Calculated properties

PBEsol+DMFT run on TaTi3Pt2Al6 intermetallic (space group No. 156) finished: Sommerfeld constant = 32.47 mJ/(mol K²)
r2SCAN run on Rh2PtCu intermetallic (space group No. 160) finished: E_hull = 73 meV atom⁻¹, cohesive energy (E_coh) = 5.13 eV atom⁻¹, electronic DOS g(EF) = 1.25 per eV per atom, Sommerfeld constant without mass enhancement = 11.76 mJ/(mol K²), crystal density = 14.08 g/cm³, energy of formation including the spin-orbit interaction = -0.017 eV atom⁻¹
r2SCAN run on ZnTe6O13 (space group R-3) finished: Cv(50 K) = 88 J/(mol K), Cv(100 K) = 196 J/(mol K), Cv(200 K) = 328 J/(mol K), Cv(298 K) = 396 J/(mol K), Cv(600 K) = 466 J/(mol K), Cv(1000 K) = 486 J/(mol K)
r2SCAN+rVV10 run on TiTaS4 (titanium tantalum sulfide) (space group No. 12) finished: E_hull = 1 meV atom⁻¹, cohesive energy (E_coh) = 5.63 eV atom⁻¹, electronic DOS g(EF) = 0.37 per eV per atom, Sommerfeld constant without mass enhancement = 5.28 mJ/(mol K²), crystal density = 5.10 g/cm³, energy of formation including the spin-orbit interaction = -1.365 eV atom⁻¹